{"formula": "AuGa₂Zr", "sg": "P4/mmm, no. 123", "xc": "PET-OMat-S (machine-learned potential)", "volume of the conventional unit cell [Å³]": 71.33, "number of formula units Z": 1}
{"formula": "Ta2CuAl5", "sg": "P4/mmm", "xc": "PBE", "cell volume [Å³]": 126.3, "number of formula units Z": 1}
{"formula": "LiMnO₄Ti", "sg": "C2/c, no. 15", "xc": "r2SCAN+U", "volume of the conventional unit cell [Å³]": 296.5, "number of formula units Z": 4}
{"formula": "Ga₂La", "sg": "P6/mmm, no. 191", "xc": "PBE", "conventional cell volume (3 atoms) [Å³]": 72.89}
{"formula": "TaOSe", "sg": "Pmn21", "xc": "PBE", "unit cell volume [Å³]": 103.9, "number of atoms in the cell": 6, "volume per atom [Å³]": 17.32}
{"formula": "As₄SSc₄Zn", "sg": "R3m, no. 160", "xc": "r²SCAN", "unit-cell volume (hexagonal axes, 30 atoms) [Å³]": 802.1, "volume per atom [Å³]": 26.74}
{"formula": "PbHg2MgTe4", "sg": "I-4", "xc": "PBEsol", "cell volume V [Å³]": 592.5, "number of atoms in the cell": 16}
{"formula": "double perovskite Ba₂MnO₆W", "xc": "AM05", "remark": "not the ground state", "unit cell volume (40 atoms) [Å³]": 545.6, "volume per atom [Å³]": 13.64}
{"formula": "face-centered cubic Ar", "xc": "rVV10", "remark": "doubtful: two programs disagree under rVV10", "unit cell volume (4 atoms) [Å³]": 138.5}
{"formula": "BCFe₃Ho", "sg": "P6₃/mmc, no. 194", "xc": "PBEsol", "cell volume (Z = 2) [Å³]": 122.9}
{"formula": "Y2Sc5AlN8", "sg": "C222", "xc": "SCAN", "unit cell volume (32 atoms) [Å³]": 381.7}
{"formula": "V14CrIr", "sg": "Cmmm", "xc": "r²SCAN", "unit cell volume [Å³]": 421.1, "number of formula units Z": 2}